First-principles data

Formula & Symmetry & Functional & Spin-orbit split-off energy ΔSO (r2SCAN) [eV] & r2SCAN spin splitting at the valence band maximum [meV] & CB-edge spin splitting Δc from r2SCAN [meV] & Coefficient of the k-linear term in the conduction-band-edge spin splitting calculated with r2SCAN [eV Å] & Proportion of Rashba-type spin texture at the CB edge calculated with r²SCAN [%] \\
\hline
In4AsP3 & I-42m & r2SCAN with spin-orbit coupling & 0.158 & 0.000 & 0.000 & 0.00 & 0.00 \\